Q: What does r²SCAN give for trigonal CaAg$_2$Rb$_3$F$_9$ [P$\bar{3}$m1]?
A: The cell volume V (Z = 1) is 254.1 Å³.

Task: estimate the r²SCAN result for cubic Ga$_2$IrNi [Fm$\bar{3}$m].
Answer: volume of the unit cell (16 atoms) 209.9 Å³ and volume per atom 13.12 Å³

Task: estimate the GGA-PBEsol result for cubic AlCu [Pm$\bar{3}$m].
Answer: conventional cell volume 25.74 Å³ and number of formula units Z 1

Task: estimate the GGA-PBEsol result for rhombohedral B$_5$P$_2$As$_2$Sb [R3m].
Answer: volume of the unit cell (hexagonal axes, Z = 3) 408.3 Å³

Q: What does LDA give for rhombohedral Al$_4$GaP$_4$As [R3m]?
A: The unit-cell volume (hexagonal axes) is 611.8 Å³ and the number of formula units Z is 3.

Q: What does GGA-PBEsol give for tetragonal CsAlF$_4$ (cesium tetrafluoroaluminate) [P4/mmm]?
A: The conventional cell volume (6 atoms) is 89.73 Å³.

Q: What does MACE-MPA-0 (machine-learned potential) give for Zn6S2Se3Te [P3m1]?
A: The unit-cell volume is 281.8 Å³ and the number of formula units Z is 1.

Task: estimate the r²SCAN result for tetragonal HfCa$_6$Se$_6$S$_2$ [I4/mmm].
Answer: cell volume 795.9 Å³ and number of formula units Z 2

Q: What does GGA-PBEsol give for rhombohedral Al$_4$P$_3$As [R3m]?
A: The volume of the conventional unit cell (hexagonal axes) is 504.7 Å³ and the number of formula units Z is 3.

Task: estimate the PET-OMat-S (machine-learned potential) result for hexagonal SnGaIr$_2$ [P$\bar{6}$m2].
Answer: volume of the unit cell 73.41 Å³, number of formula units Z 1 and volume per atom 18.35 Å³

Task: estimate the r2SCAN+U result for InGaV2O6 [C2/m].
Answer: cell volume 913.6 Å³ and number of atoms in the cell 80

Task: estimate the r2SCAN+rVV10 result for orthorhombic Hf$_2$B$_3$ [Cmcm].
Answer: unit cell volume (20 atoms) 220.4 Å³

Q: What does r²SCAN give for tetragonal Cu$_2$SrGeO$_4$ [I$\bar{4}$2m]?
A: The conventional cell volume (16 atoms) is 201.1 Å³.

Task: estimate the r2SCAN+rVV10 result for Rb4TlI5 [Immm].
Answer: volume of the conventional unit cell (20 atoms) 945.4 Å³ and volume per atom 47.27 Å³

Q: What does GGA-PBE give for cubic GaAgPtZn [F$\bar{4}$3m]?
A: The volume of the conventional unit cell is 254.1 Å³, the number of atoms in the cell is 16 and the volume per atom is 15.88 Å³.

Q: What does PET-OMat-S+D3(BJ) (machine-learned potential) give for monoclinic W$_2$S$_3$Se [P2$_1$/m]?
A: The unit-cell volume is 219.1 Å³ and the number of formula units Z is 2.

Task: estimate the GGA-PBEsol result for tetragonal TiZrGe$_2$Te$_2$ [P4mm].
Answer: unit cell volume 119.6 Å³ and number of formula units Z 1

Task: estimate the r2SCAN+rVV10 result for monoclinic NbInCl$_6$ [C2/m].
Answer: volume of the unit cell (Z = 2) 430.1 Å³ and volume per atom 26.88 Å³

Q: What does r²SCAN give for rhombohedral AuPd$_2$Pt [R$\bar{3}$m]?
A: The unit cell volume (hexagonal axes) is 187.3 Å³, the number of atoms in the cell is 12 and the volume per atom is 15.61 Å³.

Task: estimate the PET-OMat-S (machine-learned potential) result for SbGaAlP3 [P3m1].
Answer: volume of the conventional unit cell 144.0 Å³ and number of formula units Z 1

Q: What does r2SCAN+D4 give for rock-salt strontium oxide?
A: The conventional cell volume (Z = 4) is 136.4 Å³.

Task: estimate the HSE06+D3(BJ) result for monoclinic C$_4$H$_{12}$CuN$_2$O$_6$ [C2/c].
Answer: unit cell volume (100 atoms) 817.0 Å³ and volume per atom 8.170 Å³

Q: What does GGA-PBEsol give for cubic MoCoSr$_2$O$_6$ [Fm$\bar{3}$m]?
A: The unit-cell volume is 479.5 Å³ and the number of formula units Z is 4.

Task: estimate the optPBE-vdW result for rhombohedral SnSe (tin selenide) [R$\bar{3}$m].
Answer: cell volume (hexagonal axes) 371.5 Å³ and number of formula units Z 6

Q: What does r²SCAN give for tetragonal Zn$_5$Pd$_4$Co [P4/mmm]?
A: The cell volume is 135.2 Å³ and the number of formula units Z is 1.

Task: estimate the r²SCAN result for trigonal Sc$_3$As$_2$P [P$\bar{3}$m1].
Answer: cell volume V (6 atoms) 119.6 Å³

Q: What does GGA-PBEsol give for beta-Si3N4 [P63/m]?
A: The cell volume is 147.5 Å³ and the number of atoms in the cell is 14.

Q: What does HSE give for Nb5C4N [R-3m]?
A: The conventional cell volume (hexagonal axes, 30 atoms) is 328.5 Å³.

Task: estimate the optB86b-vdW result for sillenite-type bismuth silicon oxide.
Answer: unit cell volume (66 atoms) 1037 Å³ and volume per atom 15.71 Å³

Task: estimate the r2SCAN+rVV10 result for rhombohedral GeSi$_3$ [R$\bar{3}$m].
Answer: unit cell volume (hexagonal axes) 494.9 Å³, number of formula units Z 6 and volume per atom 20.62 Å³

Q: What does r²SCAN give for Y3Co2Ga [P4/mmm]?
A: The unit cell volume is 124.6 Å³, the number of formula units Z is 1 and the volume per atom is 20.77 Å³.

Task: estimate the r²SCAN result for hexagonal MgGe$_2$ [P6/mmm].
Answer: volume of the unit cell (Z = 1) 56.56 Å³